Simulation summary

Q: What does PBE+U give for trigonal NiTmLi2O4 (space group P3121, no. 152)?
A: The volume of the conventional unit cell is 278.6 Å³ and the number of atoms in the cell is 24.

Q: What does r2SCANh give for tetragonal ordered PbZr0.5Ti0.5O3 (space group P4mm, no. 99)?
A: The unit cell volume (10 atoms) is 136.9 Å³.